Computed values

We ran HSE06 + SOC on the Ga0.375Al0.625N/Ga0.875Al0.125N interface, strained to AlN (0001) and found that its electron barrier from the first layer into the second is -0.620 eV, its calculated first layer's gap is 4.692 eV and its calculated second layer's gap is 3.584 eV.
When ordered Rb0.5Na0.5CuSe (No. 164) is calculated with HSE06 hybrid DFT, the calculated band gap is 1.2 eV.
When a Mn dopant on a Sn site in cubic tin monotelluride (1 of 16 replaced) is calculated with HSE06 hybrid DFT, the net spin moment of the cell is 5 μB and the largest spin moment on one atom is 4.504 μB.
We ran r2SCAN meta-GGA on Mo13Nb3 (No. 38) and found that its volume is 16 Å³/atom.
When AlSiO3 (No. 162) (ε_[1-100] = -1%, uniaxial) is calculated with HSE06+BSE (remark: doubtful: the reference from which the result counts may be unsound), the binding energy of the lowest direct exciton is 1.336 eV.
We ran r2SCAN meta-GGA on Mg4Sb2O9 (No. 165) and found that its highest polar longitudinal frequency is 752 cm-1.
When Pd3Ba2As5 (No. 72) is calculated with r2SCAN meta-GGA, the states at the Fermi level per eV per atom of its element (Ba 5d) is 0.22, the states at the Fermi level per eV per atom of its element (Pd 4d) is 0.38, the states at the Fermi level per eV per atom of its element (As 4s) is 0.062 and the states at the Fermi level per eV per atom of its element (As 4p) is 0.49.
We ran r2SCAN+rVV10 on CdNa4P2 (No. 31) and found that its shear modulus is 17 GPa and its Young's modulus is 41 GPa.